According to r2SCAN, Sc10Ga3Sb3 (scandium gallium antimonide) (space group P-62m) has a unit-cell volume (16 atoms) of 350.4 Å³.
According to r2SCAN, Mn4N3 (manganese nitride) (space group R-3m) has a cell volume V (hexagonal axes) of 211.7 Å³ and a number of atoms in the cell of 21.
According to r²SCAN+rVV10, SiH (space group P-3m1) has a unit-cell volume of 64.72 Å³ and a number of atoms in the cell of 4.
According to r²SCAN+U+rVV10, Ba8Ti6O19(O2) (space group P4/nmm) has a unit cell volume of 951.3 Å³ and a number of formula units Z of 2.
At the r2SCAN level, Ba6CuAg (space group P-31c) shows a unit cell volume (16 atoms) of 863.0 Å³ and a volume per atom of 53.94 Å³.
According to PBEsol, ordered Sc0.5Al1.5BN3 (space group P1) has a volume of the conventional unit cell of 109.9 Å³ and a number of atoms in the cell of 12.
At the HSEsol level, wurtzstannite copper zinc silicon selenide shows a unit cell volume of 332.2 Å³ and a number of formula units Z of 2.
According to PET-OMat-S (machine-learned potential), PtSi4C4Sn (space group P3m1) has a cell volume (10 atoms) of 129.7 Å³.
At the r2SCAN level, Zr2S3 (zirconium sulfide) (space group R-3) shows a unit cell volume (hexagonal axes, 30 atoms) of 633.0 Å³.
According to rev-vdW-DF2, MoSeTe (space group R3m) has a cell volume V (hexagonal axes) of 205.8 Å³ and a number of formula units Z of 3.
At the PBEsol level, CsMnBr3 (cesium manganese bromide) (space group P63/mmc) (remark: not the ground state) shows a cell volume V (10 atoms) of 315.5 Å³.
At the rVV10 level, Si2Te3 (silicon telluride) (space group P-31m) shows a conventional cell volume (10 atoms) of 292.1 Å³.
According to r2SCAN, fcc hafnium has a conventional cell volume (4 atoms) of 89.28 Å³ and a volume per atom of 22.32 Å³.
According to MS-PBEl, Ca7Bi3O2 (calcium bismuth oxide) (space group I4/mmm) has a volume of the unit cell (24 atoms) of 633.5 Å³ and a volume per atom of 26.40 Å³.
According to HSE06, CaAu4P2 (calcium gold phosphide) (space group R-3m) has a volume of the unit cell (hexagonal axes, 21 atoms) of 398.7 Å³ and a volume per atom of 18.99 Å³.
At the rev-vdW-DF2 level, Sc2PbS (scandium lead sulfide) (space group P63/mmc) shows a volume of the unit cell of 168.3 Å³, a number of atoms in the cell of 8 and a volume per atom of 21.04 Å³.
At the r²SCAN+rVV10 level, CsPt2Te3 (cesium platinum telluride) (space group R-3m) shows a unit-cell volume (hexagonal axes, 36 atoms) of 1169 Å³.
According to PET-OMAD-S (machine-learned potential), HfSi2C3 (space group Imm2) has a conventional cell volume of 144.8 Å³ and a number of atoms in the cell of 12.
At the SCAN level, CsCl-type AgBr (space group Pm-3m) shows a cell volume (2 atoms) of 44.81 Å³.
According to r²SCAN+rVV10, Al4Se5S (space group P1) has a unit-cell volume of 241.2 Å³, a number of formula units Z of 1 and a volume per atom of 24.12 Å³.
According to GAM, HfPt2Ni intermetallic (space group I4/mmm) has a unit cell volume (Z = 2) of 124.5 Å³.
According to r2SCAN, BaPdRhCd intermetallic (space group Pmn21) has a unit cell volume of 204.6 Å³ and a number of formula units Z of 2.
At the HSE12s level, Sc2ZrN3 (scandium zirconium nitride) (space group Immm) shows a unit cell volume (12 atoms) of 136.8 Å³.
According to r2SCAN, Zn (zinc) (space group I4/mmm) has a cell volume V (2 atoms) of 29.32 Å³ and a volume per atom of 14.66 Å³.